Computed values

| Formula | Space group | System | measured | Theory | Remark | Result |
|---|---|---|---|---|---|---|
| Sc4In3Te | Cmmm | with the lattice vectors of Sc4Bi3Te | - | TM | - | density of states within about 0.2 eV of the Fermi level 0.800 states/eV per atom |
| Mg2NiAg | Fm-3m | (110) surface plane, film thickness 4.5 Å | - | LDA | - | density of states within about 0.2 eV of the Fermi level 0.581 states/eV per atom |
| Sr2Au3P | Pmm2 | - | - | r2SCAN | - | interband ε2 (3 eV) 9.6; interband ε2 (5 eV) 5.0 |
| huntite-type YSc3(BO3)4 | - | - | - | r2SCAN | - | gap slope with pressure 27.0 meV/GPa; calculated gap slope with log volume -4.30 eV; calculated least direct gap slope with log volume -5.40 eV; hydrostatic bulk modulus 159 GPa |
| ordered AgTe0.5S1.5 | Cc | N substituting for S (N_S), Wyck. 4a, frac. coords. 0.23 0.23 0.1, most defect-favoring growth limit | - | r²SCAN with HSE06 band edges | further charges may be stable | formation energy with Fermi level at valence band top (charge +2) 3.03 eV; formation energy with Fermi level at valence band top (charge +1) 3.42 eV; formation energy with Fermi level at valence band top (charge 0) 4.00 eV; formation energy with Fermi level at valence band top (charge -1) 4.53 eV |
| Ba2(TeO2)(TeO3) | Pm | - | - | r2SCAN | - | mean Bader basin volume (Ba) 25.4 Å³; mean Bader basin volume (Te) 25.8 Å³; mean Bader basin volume (O) 16.8 Å³ |
| Zr2PtSb4 | I4/mmm | - | - | r²SCAN+rVV10 | - | energy of formation -0.4 eV/atom |
| C12H11CuIN3S2 | P-1 | - | - | HSE06 | - | calculated band gap 2.8 eV |
| K4ScPu3S8 | R-3m | - | - | r²SCAN+rVV10 | - | electron density of states mass 17 m_e; effective density of conduction states at 300 K 1.7e+21 per cm³; distance to the next conduction band of its spin 0.00 eV; distance to the conduction bottom of the other spin 0.48 eV; hole density of states mass 15 m_e; effective density of valence states at 300 K 1.4e+21 per cm³ |
| C26H30N4O9 | C2 | - | - | r²SCAN+rVV10 | - | energy of formation -0.2 eV/atom |
| Ir2HgO6 | P-31m | neutral Hg-on-Ir antisite, 27-atom cell, from the pure elements | - | MACE-MPA-0 (machine-learned potential) | - | defect formation energy 2.7 eV |
| TlFe(SO4)2 | R-3 | - | - | r²SCAN+U | - | quadrupole coupling size (S) 4.65 MHz; highest NQR line (S) 2.33 MHz |
| ZnCr2O6 | C2/m | - | - | r²SCAN+U | - | net moment 0.0 μB/atom |
| Sn3S2Te4 | P3m1 | - | - | LAK | - | density of states within about 0.2 eV of the Fermi level 0.168 states/eV per atom |
| Ag3VCl7 | Cm | - | - | HSE06 | - | calculated band gap 1.4 eV |
| C9H10ClCuNO3P | P-1 | - | - | r²SCAN+rVV10 shifted to the HSE06 gap | - | onset of direct absorption at 1 per μm 3.57 eV; calculated onset above band gap 0.14 eV; onset of direct absorption at 10 per μm 3.74 eV; direct absorption at 589 nm 0.00 per μm; efficiency of an ideal solar cell 0.5 μm thick by direct absorption 1.0 % |
| Y2NiGaGe5 | Amm2 | - | - | r2SCAN | - | colour CIELAB (L*) 78; colour CIELAB (a*) 0.00; colour CIELAB (b*) 1; colour CIELAB (C*) 1 |
| Li4Ba2SrCaBi4 | C2/m | - | - | AM05 | - | calculated smallest direct gap 0.546 eV |
| KCe2CuSe4 | Cmcm | - | - | r²SCAN+rVV10 | - | energy of formation -1.8 eV/atom |
| WPd3Pt12 | P4/mmm | - | - | r2SCAN | - | sizes of spin moments (with spin-orbit coupling, Pd) 0.00 μB; net spin moment (with spin-orbit coupling) 0.00 μB per formula unit |
| TlGaSe2 | I4/mcm | - | density 6.72 g/cm³ (TlSe type, high-pressure form II, directly measured density) | r²SCAN+rVV10 | - | density 6.94 g/cm³; energy above competing phases -81 meV/atom; cohesive energy 3.37 eV/atom |
| SrCuGe2 | Cmcm | - | - | r2SCAN | - | field gradient Vzz (Sr) -1.95 ×10²¹ V/m²; field gradient's asymmetry (Sr) 0.50; quadrupole coupling size (Sr) 14.4 MHz; highest NQR line (Sr) 2.35 MHz; field gradient Vzz (Cu) -1.69 ×10²¹ V/m²; field gradient's asymmetry (Cu) 0.90 |
| FeH10C8O12 | P-1 | - | - | r²SCAN+U+rVV10 | - | gap slope with pressure -154 meV/GPa; calculated gap slope with log volume 3.61 eV; calculated least direct gap slope with log volume 3.57 eV; log moment slope with log volume -0.03; hydrostatic bulk modulus 23.4 GPa |
| anti-CdI2-type Ti2O | P-3m1 | - | density 5 g/cm³ (hexagonal, X-ray density) | r2SCAN | - | density 5.11 g/cm³; energy above competing phases 7 meV/atom; cohesive energy 6.04 eV/atom; states at Fermi level 0.31 per eV per atom |